Simulation summary

1. monoclinic Sn₅GeSi₄C₂ in Cm, ε_biax = -2% in the (001) plane: PBEsol frequency of the lowest Γ-point optical mode (negative values denote imaginary frequencies) 49.53 1/cm
2. tetragonal Ni₄Mn in I4/m: PBEsol frequency of the lowest Γ-point optical mode (negative values denote imaginary frequencies) 187.2 1/cm
3. Al5GaPN2Sb3 in Cm: SevenNet-0 (machine-learned potential) frequency of the lowest Γ-point optical mode (negative values denote imaginary frequencies) 50.81 1/cm
4. monoclinic AlGaInSb₃ in Cm, uniaxial [001] strain of +1.5%: SevenNet-0 (machine-learned potential) frequency of the lowest Γ-point optical mode (negative values denote imaginary frequencies) 48.70 1/cm
5. cubic CuRhZrSc in F-43m, ε_biax = +1.5% in the (001) plane: PET-OMAD-S (machine-learned potential) frequency of the lowest Γ-point optical mode (negative values denote imaginary frequencies) 67.01 1/cm
6. trigonal Be₂LiNaSb₂ in P-3m1, uniaxial [11-20] strain of +1.2%: PBEsol frequency of the lowest Γ-point optical mode (negative values denote imaginary frequencies) 49.99 1/cm
7. hexagonal In₃Zn₂Y₃ in P-62m: HSE06 (remark: doubtful: it relaxed to a cell whose proportions differ from the given one's by over 8%) frequency of the lowest Γ-point optical mode (negative values denote imaginary frequencies) 61.15 1/cm
8. monoclinic Rb₂HSeI in P2₁/m: r2SCAN frequency of the lowest Γ-point optical mode (negative values denote imaginary frequencies) 27.28 1/cm, orientationally averaged electronic relative permittivity ε_r,∞ 2.738, n_∞ (orientational average) 1.655
9. tetragonal Cu₃PSe₄ in I-42m: PBEsol frequency of the lowest Γ-point optical mode (negative values denote imaginary frequencies) 51.39 1/cm
10. triclinic Zn₂Si₂AsP₂Sb in P1: PET-MAD-S 1.6 (machine-learned potential) frequency of the lowest Γ-point optical mode (negative values denote imaginary frequencies) 81.51 1/cm
11. orthorhombic CuBSSe in I2₁2₁2₁: PET-MAD-S 1.6 (machine-learned potential) frequency of the lowest Γ-point optical mode (negative values denote imaginary frequencies) 73.78 1/cm, mean κ_lat (T = 300 K) 6.434 W/(m·K), lattice thermal conductivity (κ_xx + κ_yy + κ_zz)/3 at room temperature with one isotope per element 6.577 W/(m·K)